DFT results

According to PET-OMAD-S (machine-learned potential), PbZnS2 (space group Cm) has a unit cell volume of 192.3 Å³, a number of formula units Z of 2 and a volume per atom of 24.04 Å³.
According to DFT-r2SCAN, MgZn2-type ZrRu2 has a unit cell volume of 196.2 Å³ and a number of formula units Z of 4.
At the DFT-PBEsol level, MoCo3Si4 (space group R3) shows a unit cell volume (hexagonal axes) of 281.1 Å³ and a number of atoms in the cell of 24.
According to DFT-PBEsol, Sr7Bi16HgO48 (space group P-31m, No. 162) has a unit cell volume (Z = 1) of 1135 Å³ and a volume per atom of 15.77 Å³.
According to r2SCAN+rVV10, Ag2GeMoN4 (space group I-4, No. 82) has a unit cell volume of 216.2 Å³ and a number of atoms in the cell of 16.
At the DFT-PBEsol level, FeSi-type ruthenium monosilicide (space group P213, No. 198) shows a unit cell volume of 103.2 Å³ and a number of atoms in the cell of 8.
At the DFT-r2SCAN level, HfZrTi2Ta4Ge4 (space group Amm2) shows a unit cell volume of 426.8 Å³ and a number of formula units Z of 2.
At the BLYP level, NbNi2Si2 (space group I4/mmm, No. 139) shows a unit cell volume (Z = 2) of 136.9 Å³.
At the DFT-PBEsol level, BaSrZrNbO6 (space group F-43m, No. 216) shows a unit cell volume of 551.4 Å³, a number of atoms in the cell of 40 and a volume per atom of 13.79 Å³.
At the DFT-PBEsol level, Ag5CuSn2 (space group Pm, No. 6) shows a unit cell volume of 139.9 Å³ and a number of atoms in the cell of 8.
According to DFT-r2SCAN, Li5Mg2AlP4 (space group I-42m, No. 121) has a unit cell volume (Z = 2) of 409.2 Å³.
According to r2SCAN+rVV10, CuBi3 (space group P-3, No. 147) has a unit cell volume (Z = 6) of 702.5 Å³.
At the DFT-HSE06 level, TlBF4 (space group I41/amd) shows a unit cell volume (Z = 4) of 390.0 Å³.
At the DFT-PBEsol level, HfTi2GeO8 (space group Cmmm, No. 65) shows a unit cell volume (24 atoms) of 254.9 Å³ and a volume per atom of 10.62 Å³.
At the DFT-PBEsol level, AlPt2Zn2Ga2 (space group R-3m, No. 166) shows a unit cell volume (hexagonal axes) of 320.7 Å³ and a number of atoms in the cell of 21.
According to HSE06+D3, Sn12PoS23 (space group R3, No. 146) has a unit cell volume (hexagonal axes, 108 atoms) of 2420 Å³.
According to LAK, TiZrO4 (space group P21/c, No. 14) has a unit cell volume of 142.4 Å³ and a number of formula units Z of 2.
At the DFT-PBEsol level, TaAsO (space group P21/c) shows a unit cell volume (12 atoms) of 181.7 Å³.
At the DFT-r2SCAN level, Re2GaAl (space group P4mm) shows a unit cell volume (4 atoms) of 56.52 Å³.
At the r2SCAN+rVV10 level, sulvanite Cu3NbTe4 shows a unit cell volume of 206.0 Å³ and a number of atoms in the cell of 8.
At the DFT-PBEsol level, Ag2AuIn2Sb2 (space group P-1, No. 2) shows a unit cell volume (7 atoms) of 165.0 Å³.
At the DFT-PBEsol level, NbSnAs (space group P4/nmm, No. 129) shows a unit cell volume (Z = 2) of 116.8 Å³ and a volume per atom of 19.46 Å³.
At the DFT-r2SCAN level, MnCo4Ga3 (space group Pmmm, No. 47) shows a unit cell volume of 93.92 Å³ and a number of atoms in the cell of 8.
At the DFT-PBEsol level, moncheite (platinum ditelluride) shows a unit cell volume of 72.27 Å³ and a number of atoms in the cell of 3.
According to DFT-r2SCAN, Li2CaH4 (space group I41/amd, No. 141) has a unit cell volume of 294.0 Å³ and a number of formula units Z of 4.
According to r2SCAN+D4, H2SeO3 (space group P212121, No. 19) has a unit cell volume (Z = 4) of 266.9 Å³.
At the DFT-HSE06 level, KGeO6I (space group P312) shows a unit cell volume (9 atoms) of 133.1 Å³ and a volume per atom of 14.79 Å³.
At the revPBE+D3(BJ) level, Sb2Se2Te (space group R-3m, No. 166) shows a unit cell volume (hexagonal axes, Z = 3) of 405.8 Å³ and a volume per atom of 27.05 Å³.
At the DFT-PBE level, zirconium(IV) oxide (space group Pca21, No. 29) shows a unit cell volume of 139.2 Å³ and a number of formula units Z of 4.
At the PET-OMAD-S (machine-learned potential) level, Sr2IrGe (space group Amm2, No. 38) shows a unit cell volume (Z = 2) of 216.7 Å³ and a volume per atom of 27.09 Å³.
At the DFT-r2SCAN level, CsSmO2 (space group P63/mmc, No. 194) shows a unit cell volume (8 atoms) of 156.3 Å³ and a volume per atom of 19.54 Å³.
According to PET-OMAD-S (machine-learned potential), monoclinic yttrium orthoniobate has a unit cell volume of 290.0 Å³ and a number of formula units Z of 4.